{"compound": "HgZn2S2Te", "space_group": "Imm2", "method": "vdW-DF-cx", "theoretical widest gap near the Fermi level [eV]": 0.229, "theoretical gap between filled and empty levels [eV]": 0.229}
{"compound": "Y7CoI12", "space_group": "R-3", "system": "Lu substituting for Y (6-fold site), 14.3% Lu", "method": "HSE06", "theoretical widest gap near the Fermi level [eV]": 1.661, "theoretical gap between filled and empty levels [eV]": 0.949}
{"compound": "triclinic GaPO2S2", "space_group": "P1", "method": "r2SCAN0", "theoretical widest gap near the Fermi level [eV]": 5.411, "theoretical gap between filled and empty levels [eV]": 5.411}
{"compound": "3R-CuAlO2", "system": "Fe on the Al site, site fraction 1/16", "method": "r2SCAN", "theoretical widest gap near the Fermi level [eV]": 1.358, "theoretical gap between filled and empty levels [eV]": 0.713}
{"compound": "Ba2Sn3S8", "space_group": "C2/m", "system": "As substituting for S (site 2 of 3), 1 in 16", "method": "HSE06", "theoretical widest gap near the Fermi level [eV]": 1.264, "theoretical gap between filled and empty levels [eV]": 1.264, "net spin moment of the cell [μB]": 1, "largest spin moment on one atom [μB]": 0.410}
{"compound": "cubic Sr2OsH6", "space_group": "Fm-3m", "system": "neutral Os interstitial, 72-atom simulation cell", "method": "CAM-B3LYP", "remark": "doubtful", "theoretical widest gap near the Fermi level [eV]": 2.801}
{"compound": "In2Ga2SnO8", "space_group": "P-1", "method": "GW (G₀W₀@r2SCAN)", "theoretical widest gap near the Fermi level [eV]": 3.317, "theoretical gap between filled and empty levels [eV]": 3.317}
{"compound": "rhombohedral K2TlGaF6", "space_group": "R-3", "system": "Br on the F site, site fraction 1/18", "method": "TPSSh", "theoretical widest gap near the Fermi level [eV]": 5.491, "theoretical gap between filled and empty levels [eV]": 5.491}
{"compound": "orthorhombic Ca2SnO4", "space_group": "Pbam", "system": "Pb on the Ca site, site fraction 1/8", "experimental value": "undoped Ca2SnO4 (Pbam): band gap = 5.05 eV", "method": "LDA", "theoretical widest gap near the Fermi level [eV]": 2.017, "theoretical gap between filled and empty levels [eV]": 2.017}
{"compound": "GeS", "system": "Al on the Ge site in a sheet, site fraction 1/16", "method": "HISS", "theoretical widest gap near the Fermi level [eV]": 1.889, "theoretical gap between filled and empty levels [eV]": 1.334, "net spin moment of the cell [μB]": 1, "largest spin moment on one atom [μB]": 0.222}
{"compound": "2H-ScCuO2", "system": "Nb on the Sc site, site fraction 1/8", "experimental value": "undoped ScCuO2 (phase not stated): optical gap = 3.3 eV", "method": "PBEsol", "theoretical widest gap near the Fermi level [eV]": 1.450, "theoretical gap between filled and empty levels [eV]": 0.000}
{"compound": "monoclinic K2H6CoP2O8", "space_group": "C2/m", "system": "neutral H-site vacancy (next to 1 O), 38-atom simulation cell", "method": "SCAN0", "remark": "doubtful", "theoretical widest gap near the Fermi level [eV]": 2.935, "theoretical gap between filled and empty levels [eV]": 2.935}
{"compound": "KGaPH", "space_group": "P3m1", "system": "As substituting for P, 25% As", "method": "r2SCAN", "theoretical widest gap near the Fermi level [eV]": 2.096, "theoretical gap between filled and empty levels [eV]": 2.096}
{"compound": "monoclinic Al3B3P4As2", "space_group": "Cm", "system": "Ga on the B site (next to 1 As and 3 P), site fraction 1/6", "method": "SCAN0", "theoretical widest gap near the Fermi level [eV]": 2.081, "theoretical gap between filled and empty levels [eV]": 2.081}
{"compound": "triclinic Rb2Sb2SSe3", "space_group": "P1", "system": "Bi on the Se site (site 2 of 3), site fraction 1/12", "method": "PBEsol", "theoretical widest gap near the Fermi level [eV]": 0.709, "theoretical gap between filled and empty levels [eV]": 0.312}
{"compound": "orthorhombic RbK2I3", "space_group": "Immm", "method": "rMS-RPBEl", "theoretical widest gap near the Fermi level [eV]": 4.871, "theoretical gap between filled and empty levels [eV]": 4.871}